TaMo$_2$O$_6$ [P4$_2$nm, tetragonal] was studied in r2SCAN+U, where its volume per atom equals 11.8 Å^3/atom.
ScTi3N4 [Cmmm] was studied in GGA-PBEsol, where its logarithmically averaged phonon energy ħω_log equals 35.9 meV, its defect-free London length λ$_L$ equals 40 nm, its intrinsic coherence length ξ$_0$ equals 114 nm, its superconducting gap anisotropy on the Fermi surface equals 60 % and its electron–phonon coupling constant times mean square phonon energy equals 1132 meV².
BaCaPt2 [P-6m2] was studied in r²SCAN, where its CIE L* equals 62, its color coordinate a* equals 8, its CIE 1976 b* coordinate equals -7 and its chroma C* equals 10.
Within r2SCAN+U, Cu2InMoO4 [R-3m] (temperature: 300) is found to have a Γ$_{4ph}$/Γ$_{total}$ of heat-carrying phonons at 300 K (r2SCAN+U, BTE) of 19.4 % and a r2SCAN+U BTE phonon MFP at 50% thermal conductivity accumulation at 300 K of 136.9 nm.